DFT-HSE06 predicts that Rh2CoRuAl4 in R-3m, #166 has a unit-cell volume (hexagonal axes) of 302.9 Å³, a number of formula units Z of 3 and a volume per atom of 12.62 Å³.

DFT-r2SCAN gives YTiN2 in R-3m a conventional cell volume (hexagonal axes, 12 atoms) of 140.7 Å³.

DFT-PBE gives FeAl2O4 in Fd-3m a volume of the conventional unit cell of 553.0 Å³ and a number of atoms in the cell of 56.

PET-OMat-S (machine-learned potential) predicts that Zn4SSeTe2 in Amm2, #38 has a unit-cell volume of 409.7 Å³ and a number of formula units Z of 2.

DFT-PBEsol gives hexagonal cadmium telluride a conventional cell volume of 136.9 Å³ and a number of formula units Z of 2.

DFT-PBEsol gives Au2FeGeSe4 in Pmn2_1, #31 (remark: not the ground state) a unit cell volume of 364.8 Å³, a number of formula units Z of 2 and a volume per atom of 22.80 Å³.

DFT-r2SCAN gives ThCo4Ni in P-6m2, #187 a conventional cell volume of 84.12 Å³ and a number of atoms in the cell of 6.

r2SCAN+rVV10 gives BiSbO4 (bismuth antimonate) in I4_1/a, #88 a conventional cell volume of 323.2 Å³ and a number of formula units Z of 4.